Crystal & Symmetry & Theory & Calculated energy gap [eV] \\
\hline
ordered Ba3PBr1.5Cl0.5 & C2/m & HSE06 & 0.0 \\